Calculated properties

r2SCAN meta-GGA run on HfPt4Zn3 (space group Pmma, #51) finished: unit-cell volume (Z = 2) = 243.0 Å³, volume per atom = 15.19 Å³
r2SCAN meta-GGA run on Ca2Rh5Ga2Sn (space group P4/mbm, #127) finished: unit cell volume (20 atoms) = 340.6 Å³, volume per atom = 17.03 Å³
PET-OMAD-S (machine-learned potential) run on SrC2N2S2 (space group C2/c, #15) finished: unit cell volume (28 atoms) = 521.4 Å³
r2SCAN meta-GGA run on BaSrY4O8 (space group F-43m) finished: unit cell volume = 961.5 Å³, number of formula units Z = 4
DFT (PBE) run on CdSnTe3 (space group R3m) finished: volume of the conventional unit cell (hexagonal axes) = 459.2 Å³, number of atoms in the cell = 15
r2SCAN meta-GGA run on Sc3Ru3SiAs2 (space group P-62m, #189) finished: conventional cell volume = 142.5 Å³, number of formula units Z = 1, volume per atom = 15.83 Å³
r2SCAN meta-GGA run on K5Pt2H2S4O12ICl4 (space group Cm, #8) finished: unit-cell volume (Z = 2) = 1192 Å³
r2SCAN meta-GGA run on Th2CN (space group I4_1/amd, #141) finished: unit-cell volume (16 atoms) = 294.4 Å³